Calculated properties

r2SCAN+rVV10 predicts that HBTeO4 [P1] has a magnetic moment per formula unit of 0.00 μB.
DFT-r2SCAN predicts that Zr2In2Pb5C [R-3m] has a magnetic moment of 0.00 μB/formula unit.
r2SCAN+rVV10 predicts that orthorhombic K₃SbS₄ has a magnetic moment per formula unit of 0.00 μB.
DFT-r2SCAN gives rhombohedral Cs₂ZrTe₃O₁₂ [R3̄m] a magnetic moment of 0.00 μB per formula unit.